Computed values

Cr3P in I-4 / r2SCAN / theoretical density 6.01 g/cm^3 / signed distance to the hull of all other phases (positive above) 49 meV atom⁻¹ / crystal binding energy relative to isolated atoms 3.72 eV per atom / D(EF) 0.24 per eV per atom [measured: density = 6.51 g/cm³ (X-ray)]
Re₃Ge in R-3c, No. 167 / r2SCAN / theoretical density 17.21 g/cm^3 / crystal binding energy relative to isolated atoms 6.33 eV per atom / D(EF) 0.604 per eV per atom
amorphous Ta89Hf11 oxide / r²SCAN+rVV10 (remark: a learned potential made the glass) / mass per unit volume 7.62 g/cm^3
glassy Ga₀.₄₄Zn₀.₂₇Si₀.₁₆Sn₀.₁₃O₁.₅₁ / r²SCAN+rVV10 (remark: a learned potential made the glass) / density (d) 4.927 g/cm^3 / E-modulus 98.821 GPa / mean cation coordination number 4.584 / average distance between bonded atoms 1.910 Å / formation energy relative to the pure elements -2.039 eV per atom
Zr₂InSiN₅ in C2/c, No. 15 / r2SCAN / theoretical density 5.89 g/cm^3 / signed distance to the hull of all other phases (positive above) 26 meV atom⁻¹ / crystal binding energy relative to isolated atoms 5.98 eV per atom
glassy Ge₉In₁₄Se₇₁Sn₆ / r²SCAN+rVV10 (remark: a learned potential made the glass) / density (d) 4.853 g/cm^3 / E-modulus 20.876 GPa / mean coordination number 2.903 / average distance between bonded atoms 2.556 Å / formation energy relative to the pure elements -0.281 eV per atom
Cr₂AlLa₂N₅ in P-1, No. 2 / r2SCAN / theoretical density 5.98 g/cm^3 / signed distance to the hull of all other phases (positive above) 134 meV atom⁻¹ / crystal binding energy relative to isolated atoms 5.40 eV per atom / D(EF) 0.23 per eV per atom
Ru₂SrO₄ in Cmmm, No. 65 / r2SCAN / theoretical density 5.72 g/cm^3 / crystal binding energy relative to isolated atoms 5.32 eV per atom
MoTl₂O₆ in Pbcn, No. 60 / r2SCAN / theoretical density 8.20 g/cm^3 / crystal binding energy relative to isolated atoms 4.34 eV per atom
VAlO₄ in P2/c, No. 13 / r2SCAN / theoretical density 4.32 g/cm^3
Ac₅KSe₈ in I-4, No. 82 / r²SCAN+rVV10 / theoretical density 7.25 g/cm^3 / signed distance to the hull of all other phases (positive above) -28 meV atom⁻¹ / crystal binding energy relative to isolated atoms 5.30 eV per atom
In₃AlP₃Sb in Pm, No. 6 / HSE06 / theoretical density 4.627 g/cm^3 / mean nearest-neighbour distance 2.506 Å / a-axis lattice constant 5.938 Å / b 4.194 Å / unit-cell parameter c 8.447 Å / β angle of the conventional unit cell 90.30 degrees
Mn₇SiSb₂ in I4mm, No. 107 / r2SCAN / theoretical density 6.67 g/cm^3 / signed distance to the hull of all other phases (positive above) 30 meV atom⁻¹ / crystal binding energy relative to isolated atoms 3.42 eV per atom / D(EF) 0.43 per eV per atom
glassy Si₀.₅₆La₀.₂₉Al₀.₁₅O₁.₇₈ / r²SCAN+rVV10 (remark: a learned potential made the glass) / density (d) 3.807 g/cm^3 / E-modulus 78.204 GPa / mean cation coordination number 4.940 / average distance between bonded atoms 2.019 Å / formation energy relative to the pure elements -3.274 eV per atom
La3RuGe in Pm / r2SCAN / theoretical density 6.90 g/cm^3
TiHfS₂Se₂ in P3m1, No. 156 / r²SCAN+rVV10 / theoretical density 5.490 g/cm^3 / mean nearest-neighbour distance 2.526 Å / a-axis lattice constant 3.597 Å / unit-cell parameter c 24.21 Å / average nearest-neighbor distance at the 6-coordinate Hf site 2.585 Å
NiCs₂O₂ in I4/mmm, No. 139 / r²SCAN+rVV10 / theoretical density 4.65 g/cm^3 / signed distance to the hull of all other phases (positive above) -28 meV atom⁻¹ / crystal binding energy relative to isolated atoms 3.78 eV per atom
GaLu₄In₃ in P4/mmm, No. 123 / r2SCAN / theoretical density 9.751 g/cm^3 / mean nearest-neighbour distance 3.147 Å / a-axis lattice constant 3.334 Å / unit-cell parameter c 17.07 Å / average distance from the In site to its first coordination shell 3.371 Å
glassy Ti₀.₅₅La₀.₂₁Hf₀.₁₄Si₀.₁O₁.₈₉₅ / r²SCAN+rVV10 (remark: a learned potential made the glass) / density (d) 5.151 g/cm^3 / E-modulus 108.118 GPa / mean cation coordination number 5.899 / average distance between bonded atoms 2.106 Å / formation energy relative to the pure elements -3.472 eV per atom
NiPtCo₄ in P-6m2, No. 187 / PBEsol / theoretical density 11.85 g/cm^3 / mean nearest-neighbour distance 2.433 Å / a-axis lattice constant 2.561 Å / unit-cell parameter c 12.07 Å / average nearest-neighbor distance at the 12-coordinate Pt site 2.605 Å
glassy As₅Ge₂₀S₄₅Te₃₀ / r²SCAN+rVV10 (remark: a learned potential made the glass) / density (d) 3.841 g/cm^3 / E-modulus 17.0 GPa / mean coordination number 2.48 / average distance between bonded atoms 2.392 Å / formation energy relative to the pure elements -0.131 eV per atom
MgLuScB6 in P-6m2 / r2SCAN / theoretical density 5.546 g/cm^3 / mean nearest-neighbour distance 2.049 Å / a-axis lattice constant 5.460 Å / unit-cell parameter c 3.584 Å / mean nearest-neighbour (NN) distance of scandium for a coordination number of 12 2.542 Å / mean nearest-neighbour (NN) distance of lutetium for a coordination number of 12 2.563 Å
Cu₇Nb₆ in R-3m, No. 166 / r2SCAN / theoretical density 8.87 g/cm^3 / signed distance to the hull of all other phases (positive above) 36 meV atom⁻¹ / crystal binding energy relative to isolated atoms 5.03 eV per atom / D(EF) 0.73 per eV per atom
NiMgLa₂O₅ in P2₁/m, No. 11 / r²SCAN+U / theoretical density 5.95 g/cm^3